- tetragonal Na2CdSiO4 (I-4): r2SCAN meta-GGA calculated band gap 2.99 eV